At the r2SCAN+D3(BJ)-ATM level, rhombohedral BiGeTe3 in #148 shows a cell volume (hexagonal axes) of 1027 Å³ and a number of atoms in the cell of 30. According to SCAN, anatase TiO2 in I41/amd has a unit-cell volume (Z = 4) of 136.0 Å³. According to PBEsol+D3, monoclinic BaN2S2Sr4 in #12 has a volume of the conventional unit cell (Z = 2) of 448.6 Å³ and a volume per atom of 24.92 Å³. At the DFT (r2SCAN) level, orthorhombic Cu4GeSe8SiZn2 in #38 shows a volume of the conventional unit cell (32 atoms) of 686.6 Å³ and a volume per atom of 21.46 Å³. According to DFT-PBE, monoclinic Ni7PtSi8 in #8 has a volume of the conventional unit cell of 404.5 Å³ and a number of atoms in the cell of 32. According to SevenNet-0 (machine-learned potential), AuAgBr5 in C2/m (remark: doubtful: the cells may differ in a second way, such as a distortion that only some of them made, so their differences needn't come from the stated change) has a unit cell volume of 499.3 Å³, a number of atoms in the cell of 14 and a volume per atom of 35.67 Å³. According to MACE-MPA-0 (machine-learned potential), monoclinic AlCu2GaO2Se2 in #5 has a volume of the conventional unit cell (16 atoms) of 274.7 Å³. At the r2SCAN+SOC level, monoclinic SbSe2SnY4 in #10 shows a cell volume of 217.3 Å³ and a number of atoms in the cell of 8.